DFT results

Formula & Space group & System & Method & Remark & Result \\
\hline
Ca2MnWO6 & R3 & - & r²SCAN+U & - & constant-volume specific heat (Cv, 298 K) 0.474 J/g·K \\
tetragonal Y2Pd2In & P4/mbm, No. 127 & - & DFT-r2SCAN & - & total e–ph coupling constant 0.39; proportion of the total e-ph coupling strength λ carried by the three lowest-lying branches 21 %; superconducting transition temperature 0.16 K; anisotropic T_c 0.23 K; McMillan superconducting critical temperature 0.18 K; T_c^AD 0.19 K \\
orthorhombic Zn2VO4 & Imma, No. 74 & - & r²SCAN+U & - & VB1–VB2 splitting in the spin channel of the VBM 0.00 eV \\
monoclinic Ba2Pt6GeSi & C2/m, No. 12 & - & DFT-r2SCAN & - & intraband plasma frequency 3.38 eV; v_F,rms 6.06 ×10⁵ m/s; ρ_0 × λ 27.7 ×10⁻¹⁶ Ω m²; lowest plasma frequency ω_p 2.92 eV; maximum plasma energy ħω_p 3.69 eV; ρλ along the most favorable axis 23.9 ×10⁻¹⁶ Ω m² \\
monoclinic Ge2SiO6 & C2/c, No. 15 & point defect Sb_{Ge} & r²SCAN with HSE06 band edges & - & (+/0) donor level above the valence band 3.24 eV; (+/0) donor level below the conduction band 2.66 eV; (0/-) acceptor level above the valence band 3.47 eV; (0/-) acceptor level below the conduction band 2.43 eV \\
hexagonal Ti6RuAs2 & P-62m, No. 189 & - & DFT-r2SCAN & - & net magnetic moment μ 0.14 μB/atom \\
monoclinic Ca2AuSi2 (0 1 0) surface & C2/m, No. 12 & top layer Ca2AuSi2, then Ca2AuSi2 & DFT-r2SCAN & - & surface formation energy 1.13 J/m² \\
SrMg2Au2In & P-3m1 & - & DFT-r2SCAN & - & σ_abs/V for a small spherical nanoparticle in water at λ = 400–700 nm 14 μm²/μm³; σ_abs/V for a small spherical nanoparticle in water at λ = 700–1350 nm 5.2 μm²/μm³ \\
hexagonal Ba3Te2O9 & P63/mmc, No. 194 & point defect Tb_{Ba}, Wyckoff 2c, x = 1/3, y = 2/3, z = 0.25 & DFT-HSE06 & 4f levels left out & (+/-) transition level above the valence band 3.46 eV; (+/-) transition level below the conduction band 1.03 eV \\
Y4GeSi3 & Pmm2 & - & DFT-r2SCAN & - & net magnetic moment μ 0.00 μB/atom \\
triclinic AgBiP2S6 & P-1, No. 2 & point defect As_{S}, 2i site at (0.32, 0.3, 0.03), under the growth conditions most favorable for the defect & r²SCAN+rVV10 with HSE06 band edges & - & E_f(q = +1, E_F = E_VBM) 0.28 eV; E_f(q = 0, E_F = E_VBM) 1.18 eV; E_f(q = -1, E_F = E_VBM) 1.73 eV \\
VAuGa & C2/m & - & DFT-r2SCAN & - & largest magnetic moment from the spin density integrated over an atomic sphere 1.83 μB \\
MgHgO2 & C2/c & - & DFT-r2SCAN & - & ε(0) 9.9 \\
TeO2 & Fdd2 & - & DFT-r2SCAN & signs depend on the cell's orientation & r42 (ionic) -5.41 pm/V; r51 (ionic) -4.56 pm/V; r33 (ionic) -2.83 pm/V; r13 (ionic) -1.51 pm/V; r23 (ionic) -1.06 pm/V \\
orthorhombic Sm4O4Se3 & Amm2, No. 38 & - & DFT-r2SCAN & - & single-crystal elastic constant C11 181 GPa; single-crystal elastic constant C12 51.7 GPa; single-crystal elastic constant C13 50.4 GPa; single-crystal elastic constant C22 195 GPa; single-crystal elastic constant C23 62.7 GPa; single-crystal elastic constant C33 137 GPa \\
hexagonal ZrFeC & P-62m, No. 189 & - & DFT-r2SCAN & - & EFG tensor eigenvalue V_zz for Zr -1.09 ×10²¹ V/m²; asymmetry parameter of the electric field gradient at Zr 0.77; magnitude of the Zr quadrupole coupling constant 4.64 MHz; frequency of the uppermost Zr NQR line 1.28 MHz; EFG tensor eigenvalue V_zz for Fe -2.76 ×10²¹ V/m²; asymmetry parameter of the electric field gradient at Fe 0.06 \\
monoclinic C15H13N3O4 & P21, No. 4 & - & r²SCAN+rVV10 shifted to the HSE06 gap & - & long-wavelength refractive index 1.87; high-frequency dielectric constant ε_∞ 3.51; refractive index at 589 nm 1.98; birefringence in the long-wavelength limit 0.506; birefringence at 589 nm 0.631; lowest photon energy with direct absorption coefficient α_dir ≥ 1 μm⁻¹ 2.67 eV \\
NiScO(BO3) & Pmc21 & - & r²SCAN+U & - & closest B–O contact distance 1.36 Å; closest Sc–O contact distance 1.97 Å; closest Ni–O contact distance 1.98 Å \\
orthorhombic gallium niobate (GaNbO4) & Pnc2, No. 30 & at a temperature of 300 K & DFT-r2SCAN & - & phonon frequency below which 50% of the heat is carried for a grain size of 100 nm 99 1/cm; phonon frequency below which 90% of the heat is carried for a grain size of 100 nm 335 1/cm \\
cubic TiCoNiZn & F-43m, No. 216 & - & DFT-r2SCAN & - & B_0 170 GPa \\
tetragonal Ca2Pt3AuSi4 & P-4m2, No. 115 & - & DFT-r2SCAN & - & optical dielectric constant (real part, 633 nm) -9.5; imaginary part of the dielectric function at 633 nm 11 \\
AuSb2F12 & P-1 & neutral F vacancy (site 3 of 6), 30-atom cell & DFT-r2SCAN & doubtful: a missing or small moment may come from starting with too little spin, or none & density of states N(E) averaged over approximately E_F ± 0.4 eV 0.192 states/eV per atom \\
hexagonal Ti2Fe3Zn & P63/mmc, No. 194 & - & DFT-r2SCAN & - & reflectance (λ = 450 nm) 56 %; reflectance (λ = 550 nm) 58 %; reflectance (λ = 633 nm) 58 %; reflectance (λ = 650 nm) 58 % \\
rhombohedral Y8AsTe4Se3 & R-3m, No. 166 & - & r²SCAN+rVV10 & - & Y 4d PDOS at E_F (states/eV/Y atom) 0.61; As 4s PDOS at E_F (states/eV/As atom) 0.006; As 4p PDOS at E_F (states/eV/As atom) 0.047; Te 5s PDOS at E_F (states/eV/Te atom) 0.004; Te 5p PDOS at E_F (states/eV/Te atom) 0.073; Se 4p PDOS at E_F (states/eV/Se atom) 0.040 \\